Simulation summary

Q: What does r²SCAN give for BaRh3Ge2 [P6/mmm]?
A: The highest mode slope is 4.7 cm-1/GPa, the highest mode Gruneisen parameter is 2.54, the least Gruneisen parameter of modes from 50 cm-1 is 0.0 and the bulk modulus is 133 GPa.

Q: What does r²SCAN give for La2Sc2Mg15 intermetallic [R-3m]?
A: The volume is 25.2 Å³ per atom.

Task: estimate the r²SCAN result for Sc3TiSn2C2 [P3m1].
Answer: colour CIELAB (L*) 76, colour CIELAB (a*) 1, colour CIELAB (b*) 7 and colour CIELAB (C*) 7

Q: What does r²SCAN give for the (11-21) surface of WNiP [P-62m] (ending in NiP over W)?
A: The work function is 4.73 eV.

Q: What does r²SCAN give for Sr2Ca2MgIn3 intermetallic [R3m]?
A: The formation energy is -0.45 eV per atom.

Q: What does r²SCAN give for cubic Laves phase TaCr2?
A: The mean phonon frequency (Ta) is 131 cm-1 and the mean phonon frequency (Cr) is 251 cm-1.

Task: estimate the r²SCAN result for TaTcRuSi (tantalum technetium ruthenium silicide) [F-43m].
Answer: volume 14.2 Å³ per atom

Task: estimate the r2SCAN+rVV10 result for platinum (111) grown on vanadium aluminum carbide (0001).
Answer: work of separation 6.85 J/m², shortest distance across 2.63 Å and contact potential 0.826 eV

Task: estimate the r2SCAN+rVV10 result for NaEuHgSb (sodium europium mercury antimonide) [F-43m].
Answer: band centre from the valence band top (filled shells, Sb 5s) -9.21 eV, electrons per atom (filled shells, Sb 5p) 4.0 and band centre from the valence band top (filled shells, Sb 5p) -2.12 eV

Q: What does MS-PBEl give for Zr6CrAs2 (zirconium chromium arsenide) [P-62m] (at 20 GPa)?
A: The volume is 17.2 Å³ per atom.

Task: estimate the r²SCAN result for Pa7Tl intermetallic [Fm-3m].
Answer: electrons per atom (filled shells, Pa 6d) 2.8, band centre from the Fermi level (filled shells, Pa 6d) -1.97 eV, electrons per atom (filled shells, Pa 5f) 1.6, band centre from the Fermi level (filled shells, Pa 5f) -0.90 eV, electrons per atom (filled shells, Tl 6s) 1.0 and band centre from the Fermi level (filled shells, Tl 6s) -7.05 eV

Task: estimate the r²SCAN result for Na2Mn2S3 (sodium manganese sulfide) [C2/c].
Answer: elastic constant (C11) 56.2 GPa, elastic constant (C12) 29.4 GPa, elastic constant (C13) 21.4 GPa, elastic constant (C22) 84.1 GPa, elastic constant (C23) 33.5 GPa and elastic constant (C33) 56.7 GPa

Task: estimate the r²SCAN result for CaAgSn2 intermetallic [Cmcm].
Answer: unscreened plasma energy of free electrons 4.83 eV, least unscreened plasma energy over polarisations 2.38 eV, lowest plasmon 11.91 eV, sunlight absorbed by an opaque piece 42 %, daylight through a 10 nm film 27 % and width of hyperbolic range 0.14 eV

Task: estimate the r2SCAN+rVV10 with HSE06 band edges result for Fm-3m NaCl(100) on Cmcm Sr3Sn2O7(100).
Answer: valence offset (film less substrate) -1.01 eV and conduction offset (film less substrate) 1.55 eV

Q: What does r²SCAN give for ZnCr5S8 [I-4m2]?
A: The calculated least direct gap is 0.48 eV.

Task: estimate the r²SCAN result for Li3TcH6 (lithium technetium hydride) [Pnnm].
Answer: field gradient Vzz (Tc) -6.63 ×10²¹ V/m², field gradient's asymmetry (Tc) 0.97, quadrupole coupling size (Tc) 20.7 MHz and highest NQR line (Tc) 3.16 MHz

Q: What does HSE give for Sr6Pb7Mn13O39 (strontium lead manganese oxide) [P1]?
A: The volume is 11.2 Å³ per atom.

Task: estimate the r²SCAN result for Pb4O(BO3)(PO4) [P21/c].
Answer: energy above hull 0.0 meV/atom, cohesive energy 5.01 eV/atom, density 7.72 g/cm³ and formation energy with spin-orbit coupling -1.809 eV/atom

Task: estimate the r2SCAN+rVV10 result for Cd2Mn2SeTe3 [P3m1] (on the lattice of Cd2Zn2SeTe3).
Answer: calculated band gap 0.81 eV

Q: What does r²SCAN give for LiCe3Pa3S8 (lithium cerium protactinium sulfide) [R-3m]?
A: The spin polarisation of current is -55 %.

Q: What does r2SCAN with HSE06 band edges give for a substitutional N impurity at the P site (NP) in sodium monophosphide [P212121] (site 4a at 0.11 0.56 0.53, in the growth that favours it most)?
A: The formation energy with Fermi level in mid gap is 1.83 eV.

Task: estimate the r²SCAN result for the 119Sn Mössbauer resonance in Cu2ZnSnSeS3 [P1].
Answer: isomer shift against CaSnO3 or SnO2 (Sn) 1.71 mm/s, quadrupole splitting (Sn) 0.13 mm/s, field gradient Vzz (Sn) -1.46 ×10²¹ V/m² and field gradient's asymmetry (Sn) 0.81

Q: What does an estimate of Ce³⁺'s light (r2SCAN+U ΔSCF and a learned potential's force constants, scaled to measurement) give for TlBaI3 (thallium barium iodide) [Pnma]?
A: The estimated energy of Ce³⁺'s 5d-4f emission is 3.19 eV.

Q: What does HSE06+D3(BJ) give for C6H8N2O2Te [P21/c] (remark: doubtful: it includes the strain energy of another functional's geometry)?
A: The formation energy is -0.10 eV per atom.

Task: estimate the HSE result for Li2EuSiSe4 [I-42m].
Answer: calculated least direct gap 2.52 eV

Q: What does r²SCAN give for RaBe(PO4)F [Cc]?
A: The formation energy is -3.16 eV per atom.

Task: estimate the r2SCAN+rVV10 result for Cs14Rb4O7 [P-3].
Answer: formation energy -0.96 eV per atom

Q: What does r2SCAN+rVV10 give for UCl2F [Cmcm]?
A: The layer thickness between outermost nuclei is 2.84 Å, the layer spacing in the crystal is 5.98 Å and the shortest contact between layers is 3.41 Å.

Task: estimate the r²SCAN result for Ta4W3 intermetallic [Cm].
Answer: elastic constant (C46) 6.2 GPa

Q: What does r²SCAN give for Ruddlesden–Popper K2La2Ti3O10?
A: The electrons per atom (filled shells, Ti 3d) is 2.0, the band centre from the valence band top (filled shells, Ti 3d) is -2.89 eV, the electrons per atom (filled shells, O 2p) is 4.9 and the band centre from the valence band top (filled shells, O 2p) is -1.97 eV.

Q: What does r2SCAN shifted to the HSE06 gap give for CuAuS [Cmcm]?
A: The calculated onset above band gap is 0.15 eV, the onset of direct absorption at 10 per μm is 2.12 eV and the efficiency of an ideal solar cell 0.5 μm thick by direct absorption is 25.1 %.

Task: estimate the r2SCAN+rVV10 result for BaCaAsF [P4/nmm].
Answer: energy above hull 70 meV/atom, cohesive energy 4.50 eV/atom and density 4.29 g/cm³